{"formula": "C49 HfSi2", "sg": "Cmcm", "xc": "r2SCAN", "ω_log (r2SCAN) [meV]": 23.9, "r2SCAN-calculated λ × mean-squared phonon energy [meV²]": 229}
{"formula": "Ti2InN", "sg": "R-3m", "xc": "r2SCAN", "ω_log (r2SCAN) [meV]": 25.4, "London magnetic penetration depth of the defect-free crystal from r2SCAN [nm]": 74, "ξ_0 (clean limit, r2SCAN) [nm]": 60, "relative spread of the superconducting gap Δ_k across the Fermi surface in r2SCAN [%]": 100, "r2SCAN-calculated λ × mean-squared phonon energy [meV²]": 633}
{"formula": "hexagonal Hf3Tc3BeGe2", "sg": "P-62m", "xc": "r2SCAN", "ω_log (r2SCAN) [meV]": 17.7, "London magnetic penetration depth of the defect-free crystal from r2SCAN [nm]": 86, "ξ_0 (clean limit, r2SCAN) [nm]": 365, "r2SCAN-calculated λ × mean-squared phonon energy [meV²]": 224}
{"formula": "tetragonal RaBaBi", "sg": "I4/mmm", "xc": "r2SCAN", "ω_log (r2SCAN) [meV]": 5.6, "r2SCAN-calculated λ × mean-squared phonon energy [meV²]": 12}
{"formula": "hexagonal NaInPb6", "sg": "P-6m2", "xc": "r2SCAN", "ω_log (r2SCAN) [meV]": 4.7, "London magnetic penetration depth of the defect-free crystal from r2SCAN [nm]": 60, "ξ_0 (clean limit, r2SCAN) [nm]": 62, "relative spread of the superconducting gap Δ_k across the Fermi surface in r2SCAN [%]": 26, "r2SCAN-calculated λ × mean-squared phonon energy [meV²]": 47}
{"formula": "ThTc2Si2", "sg": "I4/mmm", "xc": "r2SCAN", "ω_log (r2SCAN) [meV]": 12.7, "clean-limit London penetration depth [nm]": 58, "ξ_0 (clean limit, r2SCAN) [nm]": 65, "relative spread of the superconducting gap Δ_k across the Fermi surface in r2SCAN [%]": 69, "r2SCAN-calculated λ × mean-squared phonon energy [meV²]": 273}
{"formula": "cubic SrAgAu4", "sg": "F-43m", "xc": "r2SCAN", "ω_log (r2SCAN) [meV]": 6.3, "London magnetic penetration depth of the defect-free crystal from r2SCAN [nm]": 50, "ξ_0 (clean limit, r2SCAN) [nm]": 5687, "r2SCAN-calculated λ × mean-squared phonon energy [meV²]": 25}
{"formula": "tetragonal YB2C2", "sg": "P4/mbm", "xc": "r2SCAN", "ω_log (r2SCAN) [meV]": 39.1, "London magnetic penetration depth of the defect-free crystal from r2SCAN [nm]": 46, "ξ_0 (clean limit, r2SCAN) [nm]": 262, "relative spread of the superconducting gap Δ_k across the Fermi surface in r2SCAN [%]": 31, "r2SCAN-calculated λ × mean-squared phonon energy [meV²]": 1471}